Computed values

monoclinic V₂CaCs₃O₈ [C2/m, No. 12] by DFT-r2SCAN -> average volume of cesium atoms by Bader partitioning 34.1 Å³, average volume of calcium atoms by Bader partitioning 12.1 Å³, average volume of vanadium atoms by Bader partitioning 7.4 Å³, average volume of oxygen atoms by Bader partitioning 17.9 Å³
triclinic C₄H₂N₃S₂ [P1̄, No. 2] by r2SCAN+rVV10 -> average volume of carbon atoms by Bader partitioning 8.5 Å³, average volume of hydrogen atoms by Bader partitioning 5.9 Å³, average volume of nitrogen atoms by Bader partitioning 15.0 Å³, average volume of sulfur atoms by Bader partitioning 20.2 Å³
triclinic PbPF₆Br [P1, No. 1] by DFT-r2SCAN -> average volume of lead atoms by Bader partitioning 25.1 Å³, average volume of phosphorus atoms by Bader partitioning 2.2 Å³, average volume of bromine atoms by Bader partitioning 38.6 Å³, average volume of fluorine atoms by Bader partitioning 14.2 Å³
monoclinic TaS₅ [P2₁/m, No. 11] by r2SCAN+rVV10 -> average volume of tantalum atoms by Bader partitioning 11.7 Å³, average volume of sulfur atoms by Bader partitioning 23.0 Å³
monoclinic Sc₂Ag₃YS₆ [C2/m, No. 12] by DFT-r2SCAN -> average volume of silver atoms by Bader partitioning 21.6 Å³, average volume of yttrium atoms by Bader partitioning 14.0 Å³, average volume of scandium atoms by Bader partitioning 10.2 Å³, average volume of sulfur atoms by Bader partitioning 26.7 Å³
Sn8Sb3 [R-3m] by r2SCAN+rVV10 -> average volume of tin atoms by Bader partitioning 27.3 Å³, average volume of antimony atoms by Bader partitioning 31.4 Å³
triclinic GaCuICl₃ [P1, No. 1] by r2SCAN+rVV10 -> average volume of copper atoms by Bader partitioning 15.3 Å³, average volume of gallium atoms by Bader partitioning 12.2 Å³, average volume of iodine atoms by Bader partitioning 43.1 Å³, average volume of chlorine atoms by Bader partitioning 30.8 Å³
monoclinic SnTl₂SeS [P2₁/m, No. 11] by r2SCAN+rVV10 -> average volume of thallium atoms by Bader partitioning 32.4 Å³, average volume of tin atoms by Bader partitioning 23.4 Å³, average volume of selenium atoms by Bader partitioning 34.0 Å³, average volume of sulfur atoms by Bader partitioning 27.3 Å³